Calculated properties

## U₃Rh₄Sn₁₃ (space group Pm3̄n, No. 223)
r2SCAN results
formation enthalpy: -0.38 eV per atom

## Sn2Bi2TeS4 (space group Cm)
r2SCAN results
formation enthalpy: -0.37 eV per atom

## Ti4Rh5Ga (space group P4/mmm)
r2SCAN results
formation enthalpy: -0.80 eV per atom

## SrCa₂LaRu (space group P4/mmm, No. 123)
vdW-DF results
formation enthalpy: -0.12 eV per atom